Formula; Symmetry; Case; Method; Remark; Result
Li₅Mg₂Ag₅; C2/m; (111̄) surface plane; r²SCAN; -; surface energy 0.78 J/m2
ZnTiSiO₅; Cc; -; r²SCAN; -; "quadrupole coupling size (Ti) 14.0 MHz; highest NQR line (Ti) 2.93 MHz; field gradient Vzz (Si) -0.96 ×10²¹ V/m²; field gradient's asymmetry (Si) 0.28"
Pd₅Cu₇; C2/m; -; r²SCAN; -; "colour CIELAB (L*) 82; colour CIELAB (a*) 1; colour CIELAB (b*) 6; colour CIELAB (C*) 6"
C₂₄H₂₂O₄; P1̄; -; HSE06; -; "calculated least direct gap 4.06 eV; calculated band gap with spin-orbit coupling 4.02 eV"
Ag₇CoF₁₂; P1̄; -; r²SCAN+U; -; "Curie temperature 23 K; mean field temperature 106 K; Curie Weiss temperature -70 K; magnon bandwidth 40 meV"
RhGa₄Al; I4/mcm; -; r²SCAN; -; "interband ε2 (3 eV) 20; interband ε2 (5 eV) 8.7"
Na₂Cr₂SiSe₆; C2/m; -; r²SCAN; -; "nearest neighbours (Si–Se) 2.45 Å; nearest neighbours (Cr–Se) 2.54 Å; nearest neighbours (Na–Se) 2.97 Å"
ordered CdTe₀.₂Se₀.₈; P3m1; (101̄0) surface plane, Cd₅Te₂Se₃-terminated, with Cd₅Se₅ beneath and, on the other side, Cd₅Se₅-terminated, with Cd₅Te₂Se₃ beneath; r²SCAN+rVV10; -; "mean surface energy 0.39 J/m²; mean tensile surface stress averaged over directions 0.2 N/m"
bixbyite In₂O₃; -; V_{In}-mediated Sc_{In} diffusion, q=-3; RPA+ on HSE06's orbitals; this method missed its lab check; migration barrier (in all three dimensions) 2.26 eV
Ga₆PAs₃Sb₂; P4̄m2; -; GGA-PBEsol; -; formation energy -0.23 eV/atom
Pd3CuAu2; Cmmm; -; r²SCAN; -; "plasma frequency 6.01 eV; rms Fermi velocity 6.49 ×10⁵ m/s; resistivity times mean free path 10.1 ×10⁻¹⁶ Ω m²; lowest plasma frequency 5.63 eV; highest plasma frequency 6.19 eV; resistivity times mean free path along best axis 9.07 ×10⁻¹⁶ Ω m²"
PbB2O3F2; P31m; at 600 K; r²SCAN; -; "cubic forces at classical thermal displacements percent of harmonic 16; four phonon percent of heat carrying phonons scattering 21; tunnelling percent of conductivity 9"
MgNi₃F₈; R3̄m; -; r²SCAN+U+rVV10; -; "energy above hull 106 meV/atom; density 4.36 g/cm³"
CuAgGa; C2/m; -; r²SCAN; -; "states at the Fermi level per eV per atom of its element (Cu 3d) 0.080; states at the Fermi level per eV per atom of its element (Ag 4d) 0.047; states at the Fermi level per eV per atom of its element (Ga 4s) 0.078; states at the Fermi level per eV per atom of its element (Ga 4p) 0.36"
Ta₂NbN₃; P6₃/mmc; -; r²SCAN+SOC; -; density of states within about 0.4 eV of the Fermi level 0.253 states/eV per atom
PbBi2NiO6; R3; -; r²SCAN+U; -; "electron mass (in the ab plane) 4.5 m_e; electron mass (along c) 1.4 m_e"
TaNb₂Ru₅B₂; P4/mbm; -; r²SCAN; -; volume 13.3 Å³/atom
YScAl₄; F4̄3m; -; r²SCAN; -; "unscreened plasma energy of free electrons 3.88 eV; lowest plasmon 14.78 eV; sunlight absorbed by an opaque piece 41 %; daylight through a 10 nm film 15 %; mean interband ε2 from 800 to 2500 nm 29"
SrMn6O12; C2/m; -; r²SCAN+U; -; "electron mass (along b) 1.4 m_e; electron mass (at 2° from a) 13 m_e"
PbSb₂Te₄; R3̄m; n-type carriers; HSE06 + SOC; -; "Seebeck coefficient at 300 K (doping 1e+18 per cm³) -205 μV/K; Seebeck coefficient at 300 K (doping 1e+19 per cm³) -95 μV/K; Seebeck coefficient at 300 K (doping 1e+20 per cm³) -32 μV/K"
La₇CoCl₁₂; R3̄; -; r²SCAN + SOC; -; "valence spin splitting 0.00 meV; valence spin splitting coefficient α 0.00 eV Å; conduction spin splitting 0.00 meV; conduction spin splitting coefficient α 0.00 eV Å"
wurtzite BeO; -; B_{Be}-B_{Be} pair; PBE0; -; "transition level above valence band (+2/0) 6.46 eV; transition level above valence band (0/-1) 7.89 eV; transition level above valence band (-1/-2) 8.18 eV"
Ag₂Au; I4/mmm; ε_biax = +2% in the (001) plane; r²SCAN; -; lowest optical phonon at the zone centre (negative if imaginary) 84.79 cm⁻¹
KNa₂BN₂; I4/mmm; -; r²SCAN; -; "quadrupole coupling size (Na) 1.55 MHz; highest NQR line (Na) 0.777 MHz; field gradient Vzz (B) -3.49 ×10²¹ V/m²; field gradient's asymmetry (B) 0.00; quadrupole coupling size (B) 3.43 MHz; highest NQR line (B) 1.71 MHz"